{"compound": "CsH3Cd2S2O10", "space_group": "C2/m", "method": "r²SCAN", "conventional cell volume [Å³]": 466.4, "number of formula units Z": 2}
{"compound": "Zn5S4Se", "space_group": "R3m", "method": "GGA-PBEsol", "conventional cell volume (hexagonal axes) [Å³]": 596.2, "number of formula units Z": 3, "volume per atom [Å³]": 19.87}
{"compound": "tetragonal HfSnSi₂O₈", "space_group": "I4̄m2", "method": "GGA-PBE", "conventional cell volume [Å³]": 264.4, "number of formula units Z": 2, "volume per atom [Å³]": 11.02}
{"compound": "tetragonal Sn₂ZrTiO₆", "space_group": "P4/mmm", "method": "WC", "conventional cell volume [Å³]": 131.1, "number of formula units Z": 1}
{"compound": "monoclinic Ba₂ErCl₇", "space_group": "P2₁/c", "method": "r2SCAN+rVV10", "conventional cell volume (40 atoms) [Å³]": 1090}
{"compound": "orthorhombic ZnGaAlO₄", "space_group": "Imma", "method": "r²SCAN", "conventional cell volume [Å³]": 276.4, "number of formula units Z": 4, "volume per atom [Å³]": 9.870}
{"compound": "rhombohedral CuCrO₂", "space_group": "R3̄m", "method": "r2SCAN+U", "conventional cell volume (hexagonal axes) [Å³]": 131.2, "number of formula units Z": 3}
{"compound": "tetragonal BaLa₂SnOSe", "space_group": "P4/nmm", "method": "r2SCAN+rVV10", "conventional cell volume (Z = 2) [Å³]": 356.5}
{"compound": "monoclinic Mg₂Pd₅Ag₄Au", "space_group": "Cm", "method": "GGA-PBEsol", "conventional cell volume (Z = 2) [Å³]": 376.0, "volume per atom [Å³]": 15.67}
{"compound": "monoclinic Ta₅Ru", "space_group": "C2/m", "method": "PET-OMat-S (machine-learned potential)", "conventional cell volume (Z = 2) [Å³]": 209.0}
{"compound": "tetragonal HfZrS₄", "space_group": "P4̄m2", "method": "r²SCAN", "conventional cell volume [Å³]": 123.3, "number of formula units Z": 1, "volume per atom [Å³]": 20.55}
{"compound": "trigonal UP₂O₆F₂", "space_group": "P3̄m1", "method": "r2SCAN+rVV10", "conventional cell volume [Å³]": 150.6, "number of atoms in the cell": 11}
{"compound": "AgMgGaTe3", "space_group": "I-42d", "method": "r2SCAN+rVV10", "conventional cell volume [Å³]": 1496, "number of atoms in the cell": 48}
{"compound": "InGa4P5", "space_group": "I-4m2", "method": "PBE+D3", "conventional cell volume [Å³]": 433.5, "number of atoms in the cell": 20}
{"compound": "trigonal Y₂PdPt₃Ga₂", "space_group": "P3m1", "method": "r²SCAN", "conventional cell volume (Z = 1) [Å³]": 149.2}
{"compound": "spinel CdAl2O4", "space_group": "Fd-3m", "method": "GGA-PBE", "conventional cell volume (Z = 8) [Å³]": 609.0}